According to r²SCAN, HfNb6Mo2 (C2/m) has a minimum interatomic distance of 2.720 Å.